Computed values

At the r2SCAN level, CuPt2Zr [No. 59] shows a unit cell volume (8 atoms) of 125.7 Å³ and a volume per atom of 15.71 Å³.
According to r2SCAN, Au16RuY15 [No. 225] has a unit cell volume (128 atoms) of 2897 Å³.
At the r2SCAN level, USbTe [No. 129] shows a unit cell volume (6 atoms) of 176.4 Å³ and a volume per atom of 29.40 Å³.
At the r2SCAN level, LuRh6SiP3 [P-6m2] shows a unit cell volume (Z = 1) of 154.6 Å³ and a volume per atom of 14.05 Å³.
At the PBE level, SnPb3S4 [No. 65] shows a unit cell volume (Z = 2) of 425.5 Å³.
At the r2SCAN level, Pb6S5Se [No. 187] shows a unit cell volume of 394.9 Å³ and a number of formula units Z of 1.
At the r2SCAN level, SrFe2OS2 [Pmmn] shows a unit cell volume (Z = 2) of 224.5 Å³.
According to SevenNet-l3i5 (machine-learned potential), MoW2Ta2 [No. 107] has a unit cell volume (Z = 2) of 167.6 Å³.
According to PBE+D3, In3PAsSb [No. 156] has a unit cell volume (6 atoms) of 180.1 Å³.
According to PBEsol, CsRbAg6Te4 [C2/m] has a unit cell volume (24 atoms) of 853.9 Å³.
At the r2SCAN level, Ni6Ca2P5 [No. 139] shows a unit cell volume of 350.8 Å³, a number of atoms in the cell of 26 and a volume per atom of 13.49 Å³.
At the r2SCAN level, RbSn2Br5 [I4/mcm] shows a unit cell volume (Z = 4) of 1083 Å³.
According to PBEsol, Ni2Nb5MnTa4 [No. 12] has a unit cell volume of 385.4 Å³ and a number of formula units Z of 2.
According to r2SCAN+D3(BJ), ordered NbWS2.5Te1.5 [No. 6] has a unit cell volume of 262.3 Å³ and a number of atoms in the cell of 12.
At the B3LYP level, Al18InAu17S36 [No. 38] shows a unit cell volume (Z = 2) of 2956 Å³.
At the r2SCAN+rVV10 level, Tl2LaNpSe4 [P2/m] shows a unit cell volume of 247.0 Å³ and a number of formula units Z of 1.